Simulation summary

| formula | space group | case | theory | surface energy [J/m²] |
|---|---|---|---|---|
| Pd8AuSn2 | #71 | (001) surface plane, thickness t = 17.9 Å | DFT-PBEsol | 1.63 |
| SbC2N2F5 | #63 | (001) surface plane | r²SCAN+rVV10 | 0.14 |
| Sr6Sb3O | #36 | (131) surface plane | r²SCAN+rVV10 | 0.53 |
| Mg2AsN3 | #36 | (010) surface plane | DFT (r2SCAN) | 1.51 |